DFT results

We ran r2SCAN on the (101) face of Co₃Sn₂ (Pnma) (top layer Sn, then Co₂Sn) and found that its local magnetic moment of the topmost Co atoms is 1.77 μ_B. When the (11-20) surface of Sr3MnSi2O8 (P-3m1) (ending in 2 O over Sr3MnSi2O4) is calculated with r2SCAN+U, the local magnetic moment of the topmost Mn atoms is 3.84 μ_B. We ran r2SCAN+U on the (110) face of tetragonal spinel manganese orthotitanate (top layer half a layer of Mn, then O) and found that its local magnetic moment of the topmost Mn atoms is 3.93 μ_B. We ran r2SCAN on the (201) surface of Mn2Ga2Ge (C2/m) (ending in Ga over Mn) and found that its local magnetic moment of the topmost Mn atoms is 3.60 μ_B. When the (100) surface of FeTi2O5 (Cmcm) (ending in FeTi2O5 over FeTi2O5) is calculated with r2SCAN+U, the local magnetic moment of the topmost Fe atoms is 3.35 μ_B. When the (102) face of BaV₃O₈ (P1̄) (top layer half a layer of O, then O) is calculated with r2SCAN+U, the local magnetic moment of the topmost V atoms is 0.02 μ_B. We ran r2SCAN+U on the (101̄) face of yttrium nickel manganite (P2₁/c) (top layer O, then O and O) and found that its local magnetic moment of the topmost Mn atoms is 2.61 μ_B and its local magnetic moment of the topmost Ni atoms is 1.62 μ_B. When the (010) face of wurtz-kesterite Li₂CoSnS₄ (top layer S, then LiCoS) is calculated with r2SCAN, the local magnetic moment of the topmost Co atoms is 2.33 μ_B.